orthorhombic Y4CSe2 in Cmmm; DFT (PBEsol); cell volume 337.9 Å³; number of atoms in the cell 14